Calculated properties

manganese ruthenium silicide MnRuSi2 [Pmma] by r²SCAN → density of states at the Fermi energy 0.41 per eV per atom
cadmium zinc telluride CdZnTe2 [Cm], cadmium interstitial by r2SCAN+rVV10 with HSE06 band edges → (+1/+2) defect level above the top of the valence band 1.06 eV, (+1/+2) defect level below the bottom of the conduction band 0.77 eV, (0/+1) defect level above the top of the valence band 1.29 eV, (0/+1) defect level below the bottom of the conduction band 0.54 eV
Pb3Pt2RhCe2Ca [Amm2] by r²SCAN → density of states at the Fermi energy 0.83 per eV per atom
LaRuZn2 [Pnma] by r²SCAN → real part of the dielectric function at 633 nm 3.6, imaginary part of the dielectric constant at a wavelength of 633 nm 22
magnesium vanadium oxide Mg5VO6 [C2/m] by LAK → magnetization M 0.25 Bohr magnetons per atom
lanthanum manganese oxide LaMnO4 [P2_1/c] by r2SCAN+U → one-dimensional r.m.s. amplitude of vibration of lanthanum atoms at 298 K 0.080 angstrom, one-dimensional r.m.s. amplitude of vibration of manganese atoms at 298 K 0.075 angstrom, one-dimensional r.m.s. amplitude of vibration of oxygen atoms at 298 K 0.106 angstrom
RbVO8P2 [P2_1/c] by r²SCAN → d_NN(P–O) 1.48 angstrom, d_NN(V–O) 1.57 angstrom, d_NN(Rb–O) 2.83 angstrom
Ir3Ge7(110) on a body-centered cubic W(110) substrate by r2SCAN+rVV10 → ideal work of separation 3.83 J m⁻², d_min (film–substrate) 2.53 angstrom, work function of the film minus that of the substrate -0.151 eV